Crystal & Space group & System & Functional & Remark & Formation energy with Fermi level in mid gap [eV] \\
\hline
CaAgScS$_{3}$ & P2$_{1}$/m & Ca$_\text{Sc}$ center, defect formation energy minimized over growth conditions & r2SCAN with HSE06 band edges & - & 0.03 \\
rhombohedral dysprosium oxyfluoride & - & Mg$_\text{Dy}$ center, defect formation energy minimized over growth conditions & r2SCAN with HSE06 band edges & further charges may be stable & 0.46 \\
strontium yttrium oxide (SrY$_{2}$O$_{4}$) & Cmcm & F$_\text{O}$ center, 4c position, (x, y, z) = (0, 0.45, 0.25), growth chemical potentials minimizing the defect's E$_{form}$ & r2SCAN with HSE06 band edges & further charges may be stable & -1.51 \\
BiMg$_{2}$O$_{2}$(PO$_{4}$) & Pnma & O$_\text{i}$ center, defect formation energy minimized over growth conditions & r2SCAN with HSE06 band edges & further charges may be stable & 2.85 \\
Cd2ZnTe3 & Cc & N on Te's site, site 4a at 0.12 0.43 0.36, in the growth that favours it most & r2SCAN+rVV10 with HSE06 band edges & - & 2.39 \\
cubic KY$_{3}$F$_{10}$ & - & Hf$_\text{Y}$ center, defect formation energy minimized over growth conditions & r2SCAN with HSE06 band edges & - & -2.21 \\